First-principles data

Calculations on TaZn3 [P4/mmm] with PBEsol yield a bulk modulus B of 133 GPa.

With r²SCAN + spin-orbit coupling, we obtain for GaHfCl5 [C2/c] a spin splitting of the valence band of 0.00 meV, a valence-band spin-splitting coefficient α of 0.00 eV Å, a SOC-induced conduction-band spin splitting of 0.00 meV and a spin-splitting strength α in the conduction band of 0.00 eV Å.

Calculations on Y2TeO6 [P2_12_12_1] with r2SCAN yield a hole effective mass along the c axis of 19 m_0, a hole eff. mass (b direction) of 19 m_0 and an a-axis hole effective mass of 20 m_0.

Calculations on orthorhombic PtO2(010)/orthorhombic YBO3(100) with r²SCAN+rVV10 yield a work of separation per unit area of 1.41 J/m^2, a smallest cross-interface atomic separation of 2.07 Å and an interfacial dipole of 2.48 eV.

With r2SCAN, we obtain for PdAu2Zn4 [Cmmm] an absorption cross section per unit volume of a small sphere in water from 400 to 700 nm of 25 μm²/μm³ and an absorption cross section per unit volume of a small sphere in water from 700 to 1350 nm of 2.1 μm²/μm³.

Calculations on AuCAs [Cmcm] with r²SCAN+rVV10 yield a calculated density of 9.57 g/cm^3, a decomposition energy ΔEd (compound minus competing phases) of 231 meV per atom, a cohesive energy Ec of 4.64 eV per atom and a N(EF) of 0.26 per eV per atom.

Calculations on KErSnBr6 [P312] with r²SCAN+rVV10 (remark: 4f levels left out) yield an energy above the convex hull of 25 meV per atom, a calculated density of 4.15 g/cm^3 and a spin-orbit-corrected formation energy per atom of -1.649 eV per atom.

Calculations on perovskite gadolinium orthogallate with r²SCAN with the gap of HSE06, with independent particles yield an Im(ñ) of the film at 193 nm of 0.46 and a n_film(193 nm) of 2.58.

With r2SCAN, we obtain for Na13Nb4O17 [P-1] a calculated density of 3.82 g/cm^3 and a cohesive energy Ec of 4.94 eV per atom.

With r²SCAN+rVV10 shifted to the HSE06 gap, we obtain for stannous pyrophosphate [C2/c] a n(589 nm, E ⊥ ab) of 1.86, an index of refraction for a-polarized light (589 nm) of 2.09 and an index of refraction along b at a wavelength of 589 nm of 2.15.

Calculations on ScTi2Cu4 [I4/mmm] with r2SCAN yield a zz component of the Sc electric-field-gradient tensor in its principal axis system of 0.47 ×10²¹ V/m², a scandium electric field gradient (EFG) asymmetry parameter of 0.00, a magnitude of the Sc quadrupole coupling constant of 2.49 MHz, a maximum scandium nuclear quadrupole resonance (NQR) frequency of 0.533 MHz, a zz component of the Ti electric-field-gradient tensor in its principal axis system of 2.25 ×10²¹ V/m² and a titanium electric field gradient (EFG) asymmetry parameter of 0.00.

With r2SCAN, we obtain for Mg2HfZr4 [Cmmm] an electronic density of states N(EF) with SO coupling of 1.00 per eV per atom and a cohesive energy with SOC of 4.47 eV per atom.

Calculations on VCoIr2 [P4/mmm] with r2SCAN yield a worst-axis resistivity scaling figure of merit ρ0 × λ of 13.4 ×10⁻¹⁶ Ω m².

With r2SCAN, we obtain for MoCrMn4 [F-43m] an average Bader volume per Mo atom of 18.1 Å3, an average Bader volume per Cr atom of 12.8 Å3 and an average Bader volume per Mn atom of 12.9 Å3.

Calculations on Ni2Pt5Zn [Pbam] with r2SCAN yield a magnetization M of 0.34 Bohr magnetons per atom.

With r²SCAN+D3(BJ), we obtain for a nanosheet of orthorhombic copper germanate [Pmma] (2 ML) (remark: not the ground state) a surface IP of 6.71 eV.

Calculations on orthorhombic YFeO3(110) with a tetragonal SrCu2O2(100) overlayer with r²SCAN+rVV10 with HSE06 band edges yield a VBM of SrCu2O2 relative to YFeO3 of 1.74 eV and a CBM of SrCu2O2 relative to YFeO3 of 1.21 eV.

With r²SCAN+rVV10, we obtain for amorphous Al76Y12Zr12 oxide (remark: a learned potential made the glass) a mass density (ρ) of 3.74 g/cm^3.

Calculations on Cr2CoIr [P4/mmm] with r2SCAN yield a Co magnetic moment of 1.23 μB and an Ir magnetic moment of 0.12 μB.

With r²SCAN+U, we obtain for Ba4CaMo3O12 [Immm] a hole eff. mass (b direction) of 1.9 m_0, a hole effective mass along the c axis of 4.7 m_0 and an a-axis hole effective mass of 24 m_0.

With r2SCAN, we obtain for Ti4CuInC2 [P-6m2] a reflection dip wavelength λ_dip of 600 nm and a minimum reflectance of the dip of 44 %.

With r²SCAN+U, we obtain for CuFeSc2O5 [P-6m2] a closest approach in energy of the top valence band to the next lower band around the VBM of 0.00 eV and a magnitude of the exchange splitting of the valence band edge of 0.00 eV.

With r2SCAN, we obtain for ScPtAlSi [C2/m] a reflectance at 450 nm of 51 %, a reflectance at 550 nm of 51 %, a reflectance at 633 nm of 56 % and a reflectance at 650 nm of 56 %.

With r2SCAN, we obtain for Ho5Au2Bi [I4/mcm] an electronic density of states N(EF) with SO coupling of 0.79 per eV per atom.

With r2SCAN, we obtain for Ba2Ag5LaSe5S [Cm] (+1% biaxial strain parallel to (010)) a softest optical mode frequency at q = 0 (negative if unstable) of 32.06 1/cm, an average ε∞ of 6.909 and a n∞ (orientational average) of 2.629.

With r2SCAN, we obtain for NaSr3BiO6 [R-3c] a zz component of the Na electric-field-gradient tensor in its principal axis system of -0.78 ×10²¹ V/m², a sodium electric field gradient (EFG) asymmetry parameter of 0.00, a magnitude of the Na quadrupole coupling constant of 1.95 MHz, a maximum sodium nuclear quadrupole resonance (NQR) frequency of 0.975 MHz, a zz component of the Sr electric-field-gradient tensor in its principal axis system of -4.57 ×10²¹ V/m² and a strontium electric field gradient (EFG) asymmetry parameter of 0.27.

Calculations on LaPdZn11 [C2/m] with r2SCAN yield a mean Bader charge on lanthanum atoms of 1.40 e, a mean Bader charge on palladium atoms of -0.81 e and a mean Bader charge on zinc atoms of -0.05 e.

With HSE06, we obtain for BaBS3 [P1] a computed band gap of 3.29 eV.

Calculations on AgMnV2O7 [C2] with r²SCAN+U yield a Curie temp. of 15 K, a mean-field critical temperature of 23 K, a paramagnetic Curie–Weiss temperature of 23 K, a magnon energy bandwidth of 7.4 meV, a Dsw of 12 meV Å² and an A_exch of 0.13 pJ/m.

Calculations on MgZrSe2 [P6_3/mmc] with SOGGA11 yield a volume per atom of 20.3 Å^3/atom.

With r²SCAN+rVV10, we obtain for C2H2KN5O2 [P2_1/c] an electron effective mass along the b axis of 8.2 m_0.

Calculations on Sr3ZnO4 [Pm-3m] with PBEsol+U yield a shear modulus (VRH average) of 59.96 GPa, a Young's modulus E in the Hill approximation of 150.3 GPa, a c11 of 195.8 GPa, a c12 of 54.56 GPa, a c44 of 53.76 GPa and an isotropic Poisson ratio (VRH) of 0.254.